First-principles data

At the r²SCAN level, Ni2SnAs (Pmmn) shows a density of states at the Fermi energy including spin-orbit interaction of 0.62 per eV per atom.
At the r2SCAN+rVV10 level, PtAsS4 (C2/m) shows a density of states at the Fermi energy including spin-orbit interaction of 0.54 per eV per atom.
According to r²SCAN, HoNiSn2 (Pnma) has a density of states at the Fermi energy including spin-orbit interaction of 0.32 per eV per atom.
According to r²SCAN, Ir2ZnIn (P4/mmm) has a density of states at the Fermi energy including spin-orbit interaction of 0.26 per eV per atom.
At the r²SCAN level, AuZr2Hf (#123) shows a density of states at the Fermi energy including spin-orbit interaction of 0.68 per eV per atom.
According to r²SCAN, AlMn3Hf2 (#166) has a density of states at the Fermi energy including spin-orbit interaction of 0.78 per eV per atom and a cohesive energy with SOC of 4.50 eV per atom.
According to r²SCAN, Tb3Os (Pnma) has a density of states at the Fermi energy including spin-orbit interaction of 0.63 per eV per atom.
At the r²SCAN level, Sn6Ni4Sc (#121) shows a density of states at the Fermi energy including spin-orbit interaction of 0.50 per eV per atom.